Calculated properties

AgI (space group Fm-3m) by PBE+D3 -> unit cell volume 228.6 Å³, number of atoms in the cell 8